- Bi32Ca15GeO64 (C2/m): r2SCAN+rVV10 total magnetization 0.00 μB per formula unit